Calculated properties

Task: estimate the HSE06+D3 result for C12H8AgN5O3 (C2) (at 6 GPa).
Answer: longest center-to-vertex distance in the Ag coordination polyhedron 2.205 Å and relative volume change -20.56 %

Task: estimate the DFT (r2SCAN) result for Ag5Sn2 (P-1) (+0.8% biaxial strain in the (010) plane).
Answer: longest center-to-vertex distance in the Ag coordination polyhedron 3.193 Å and out-of-plane strain normal to (010) -1.013 %

Q: What does DFT (r2SCAN) give for Ag4S3O3 (P1) (-1% biaxial strain in the (100) plane)?
A: The longest center-to-vertex distance in the Ag coordination polyhedron is 2.343 Å and the out-of-plane strain normal to (100) is 2.005 %.